{"formula": "(0 0 1) tetragonal HgIn2Te4 surface", "sg": "I-42m, #121", "xc": "r²SCAN+rVV10", "surface IP [eV]": 5.07}
{"formula": "cubic NbPtGa", "sg": "F-43m, #216", "case": "conduction-band electrons", "xc": "r²SCAN + spin-orbit coupling", "remark": "The undoped crystal's own electrons and holes change the coefficient by 10 μV/K or more up to 10¹⁸ per cm³ at 600 K and up to 10¹⁹ at 900 K, and the second set's often at heavier doping and lower temperature too. Those values hang on the gap, and on giving electrons and holes the same relaxation time. HSE06 gives these bands a gap of 0.92 eV", "thermopower at 300 K for a doping level of 1e+18 cm⁻³ [uV/K]": -406, "thermopower at 300 K for a doping level of 1e+19 cm⁻³ [uV/K]": -216, "thermopower at 300 K for a doping level of 1e+20 cm⁻³ [uV/K]": -76, "thermopower at 300 K for a doping level of 1e+21 cm⁻³ [uV/K]": -23}
{"formula": "monoclinic C7H4N2O2Se", "sg": "P21, #4", "xc": "r²SCAN+rVV10 shifted to the HSE06 gap", "n(589 nm) nearly ⊥ bc": 1.69, "real part of the refractive index for E ∥ b at 589 nm": 2.05, "RI at 589 nm (4° from the c axis)": 2.43}
{"formula": "(0 0 1) orthorhombic K2BeF4 surface", "sg": "Pnma, #62", "case": "outermost layer K, subsurface 2 F, from the bulk band edges", "xc": "HSE", "surface IP [eV]": 8.39}